DFT results

Task: estimate the r2SCANh result for Ni2Pd5O12 [P2/m].
Answer: magnetic moment 0.00 μB/formula unit

Task: estimate the HSE06 result for AsPO4 [P21].
Answer: net magnetic moment 0.00 μB per formula unit

Task: estimate the r²SCAN result for Ca2Cu6As5 [I4/mmm].
Answer: total spin moment per formula unit 0.00 μB

Task: estimate the PBE+U result for RbK2MnF7 [P4/mbm] (remark: another spin order may be lower).
Answer: total magnetic moment 3.00 μB/formula unit